DFT results

orthorhombic V₂WCN₂ (space group Fmmm), lattice fixed to that of CrV₂CN₂ by PBEsol+DMFT => electronic heat capacity coefficient γ 14.994 mJ/(mol K²)
orthorhombic Cu₃Rh (space group Pmmm) by PBEsol+DMFT => electronic heat capacity coefficient γ 10.888 mJ/(mol K²)
Cr (space group Pm-3n) by PBEsol+DMFT => electronic heat capacity coefficient γ 1.415 mJ/(mol K²) [experiment: Cr (bcc, Im-3m): Sommerfeld coefficient = 1.46 mJ/(mol K²)]
NiS2 (space group P63mc), -2.4% uniaxial strain along [11-20] by PBEsol+DMFT => electronic heat capacity coefficient γ 2.817 mJ/(mol K²)
tetragonal PdTa (space group P4/nmm), uniaxial strain ε = -0.8% along [100] by PBEsol+DMFT => electronic heat capacity coefficient γ 2.402 mJ/(mol K²)
trigonal AlAuNiHf (space group P3̄m1) by PBEsol+DMFT => electronic heat capacity coefficient γ 5.172 mJ/(mol K²)
orthorhombic CoPt₂Si (space group Fmmm) by PBEsol+DMFT => electronic heat capacity coefficient γ 24.796 mJ/(mol K²)
ZrNb2W (space group P4/mmm) by PBEsol+DMFT => electronic heat capacity coefficient γ 13.784 mJ/(mol K²)
Sr2IrRhO8 (space group C2) by PBEsol+DMFT => electronic heat capacity coefficient γ 13.72 mJ/(mol K²)
orthorhombic Ni₂LaPC (space group Cmcm), lattice fixed to that of LaNi₂PN by PBEsol+DMFT => electronic heat capacity coefficient γ 10.000 mJ/(mol K²)
tetragonal Ag₅Ni₄ (space group I4/mmm) by PBEsol+DMFT => electronic heat capacity coefficient γ 58.140 mJ/(mol K²)
FeAlSi2 (space group Cmcm), +4.5% uniaxial strain along [001] by PBEsol+DMFT => electronic heat capacity coefficient γ 4.936 mJ/(mol K²)
Sc3RhGa2 (space group P4/mmm), (110) surface, 7.0 Å film by PBEsol+DMFT => electronic heat capacity coefficient γ 15.156 mJ/(mol K²)
tetragonal ordered Ni₃In₀.₅Al₀.₂₅Ga₀.₂₅ (space group I4/mmm) by PBEsol+DMFT => electronic heat capacity coefficient γ 23.144 mJ/(mol K²)
orthorhombic Ir₄FeRu (space group Pmmm) by PBEsol+DMFT => electronic heat capacity coefficient γ 25.326 mJ/(mol K²)
cubic TiSe₂ (space group Pa3̄) by PBEsol+DMFT => electronic heat capacity coefficient γ 3.900 mJ/(mol K²)
trigonal Sn₃Ni₂ (space group P3̄m1) by PBEsol+DMFT => electronic heat capacity coefficient γ 6.715 mJ/(mol K²)
Ta5Pd2 (space group I4/mmm) by PBEsol+DMFT => electronic heat capacity coefficient γ 13.468 mJ/(mol K²)
tetragonal CoRh₂Si (space group I4/mmm) by PBEsol+DMFT => electronic heat capacity coefficient γ 29.656 mJ/(mol K²)
CrCo2 (space group Cmcm) by PBEsol+DMFT => electronic heat capacity coefficient γ 10.629 mJ/(mol K²)
tetragonal Ga₃Co₄Mo (space group I4/mmm) by PBEsol+DMFT => electronic heat capacity coefficient γ 51.816 mJ/(mol K²)
hexagonal WNiAs₂ (space group P6₃/mmc), lattice fixed to that of NiWP₂ by PBEsol+DMFT => electronic heat capacity coefficient γ 2.348 mJ/(mol K²)
tetragonal CuNiTe (space group P4/nmm) by PBEsol+DMFT => electronic heat capacity coefficient γ 4.137 mJ/(mol K²)
tetragonal Co₆BaAs₂ (space group P4/mmm), (001) biaxial strain, ε = +2.4% by PBEsol+DMFT => electronic heat capacity coefficient γ 159.12 mJ/(mol K²)